First-principles data

formula, space group, case, method, remark, result
Y2TeS2, Immm, -, r2SCAN+rVV10, -, "κ_L along a at 300 K (BTE, r2SCAN) 5.46 W/(m·K); κ_lat,b (300 K, BTE, r2SCAN) 5.84 W/(m·K); c-axis lattice thermal conductivity at 300 K from the Boltzmann transport equation with r2SCAN 3.70 W/(m·K); mean free path above which phonons carry half of the heat at 300 K (Boltzmann transport, r²SCAN) 24.9 nm; lattice contribution to the thermal conductivity at 300 K (directional average, single isotope per element, r2SCAN + BTE) 5.06 W/(m·K); r2SCAN BTE 4ph share of heat-carrying phonon scattering at T = 300 K 23.6 %"
SrZrSi2O7, P2_1/c, conduction electrons, r2SCAN + spin-orbit coupling, "The electrons are so heavy that they may hop rather than move in bands, which the calculation assumes", Seebeck coefficient at 900 K and a carrier concentration of 1e+18 cm⁻³ -802 μV/K; Seebeck coefficient at 900 K and a carrier concentration of 1e+19 cm⁻³ -604 μV/K; Seebeck coefficient at 900 K and a carrier concentration of 1e+20 cm⁻³ -406 μV/K; Seebeck coefficient at 900 K and a carrier concentration of 1e+21 cm⁻³ -207 μV/K